1. Cu3Al (space group Pmmn), Au substituting for Al, 1 in 8: r2SCAN a-axis lattice constant 4.208 Å, unit-cell edge length b 5.163 Å, unit cell dimension c 4.488 Å, ⟨d⟩ from the doped site to its 12 NNs 2.630 Å, atomic volume change ΔΩ/Ω0 1.159 %
2. TiMo4Al3 (space group Im-3m): r2SCAN net spin moment 0.00 μ_B/atom